First-principles data

## tetragonal Y4MoAl3 (I4/mmm)
PET-OMat-S (machine-learned potential) results
shear modulus (Hill average): 31.72 GPa
Young's modulus (Hill average): 82.20 GPa
elastic constant C11: 123.0 GPa
elastic constant C12: 20.76 GPa
elastic constant C13: 57.41 GPa
elastic constant C33: 86.03 GPa